DFT results

Calculations on cubic La5Fe3In2 in I213, No. 199 with r2SCAN yield a formation energy of 0.0 eV/atom.
Calculations on orthorhombic CaPdAg in Imma, No. 74 with r2SCAN yield a formation energy of -0.5 eV/atom.
With PBEsol, we obtain for rhombohedral V3W3RhGa in R3, No. 146 a formation energy of -0.1 eV/atom.
Calculations on cubic Ho8Ir7Si in Pm-3m, No. 221 with r2SCAN yield a formation energy of -0.9 eV/atom.
With r2SCAN, we obtain for TiMo2GaC2 in P63/mmc a formation energy of -0.5 eV/atom.
With r2SCAN, we obtain for monoclinic YMgFe in C2/m, No. 12 a formation energy of 0.1 eV/atom.
Calculations on a substitutionally disordered alloy of Gd3Nb0.2Sb0.8O7 in Cmcm, No. 63 with r2SCAN yield a formation energy of -3.2 eV/atom.
Calculations on IrCo2PtAl4 in R-3m with MACE-MPA-0 (machine-learned potential) yield a formation energy of -0.8 eV/atom.
With r2SCAN, we obtain for cubic Laves phase YCo2 in Fd-3m a formation energy of -0.1 eV/atom.
With SG4, we obtain for orthorhombic CuCd in Pnma, No. 62 a formation energy of 0.1 eV/atom.
With r²SCAN+rVV10, we obtain for orthorhombic Cs2AgI in Cmcm, No. 63 a formation energy of -0.8 eV/atom.
With r²SCAN+U, we obtain for rhombohedral LaCuO3 a formation energy of -2.3 eV/atom.
With r²SCAN+U+rVV10, we obtain for Y2CoSnO6 in P21/c a formation energy of -2.8 eV/atom.
Calculations on orthorhombic ZrIrGe in Pnma, No. 62 with r2SCAN yield a formation energy of -1.0 eV/atom.
Calculations on monoclinic Cu3AgCd2Si2S4Te4 in C2, No. 5 with MACE-MPA-0 (machine-learned potential) yield a formation energy of -0.3 eV/atom.
With r2SCAN, we obtain for tetragonal Ba2SiSb4 in I-42d, No. 122 a formation energy of -0.7 eV/atom.